Simulation summary

When a film of SiO2 (100) (P4_12_12) on zinc-blende AlSb (110) is calculated with r²SCAN+rVV10, the minimum distance across the interface d_min is 1.72 Å.
We ran r²SCAN+rVV10 on a film of sulvanite-type Cu3TaTe4 (110) on zinc-blende AlSb (110) and found that its minimum distance across the interface d_min is 2.53 Å.
We ran r²SCAN+rVV10 on a film of cubic ZrB12 (100) on rhombohedral GeSb2Te4 (0001) and found that its minimum distance across the interface d_min is 2.28 Å and its interface dipole Δ is -0.38 eV.
We ran r²SCAN+rVV10 on Fd-3m ZnAl2O4(111) on P-3m1 MgAl2C2(0001) and found that its minimum distance across the interface d_min is 1.90 Å.
When a film of tetragonal Ni3P (110) on tetragonal InGaSb2 (100) [zincblende (110)] is calculated with r²SCAN+rVV10, the minimum distance across the interface d_min is 2.43 Å and the interface dipole Δ is 0.46 eV.
We ran r²SCAN+rVV10 on a film of cubic V3Sn (100) on SiC (100) (F-43m) and found that its minimum distance across the interface d_min is 1.96 Å.
When a film of cubic LiZn (111) on rhombohedral Ga2O3 (0001) is calculated with r²SCAN+rVV10, the minimum distance across the interface d_min is 1.84 Å and the interface dipole Δ is -1.56 eV.
When P4/mbm Nb3B2(100) on Pm-3m CsBr(110) is calculated with r²SCAN+rVV10, the minimum distance across the interface d_min is 2.76 Å and the interface dipole Δ is 2.13 eV.